First-principles data

HfNbAs₂Te₂ (Imm2, orthorhombic) by r2SCAN → energy above hull 91 meV/atom, cohesive energy 4.56 eV/atom, states at Fermi level 0.38 per eV per atom, unenhanced Sommerfeld coefficient 5.28 mJ/(mol K²), density 8.45 g/cm³, formation energy with spin-orbit coupling -0.706 eV/atom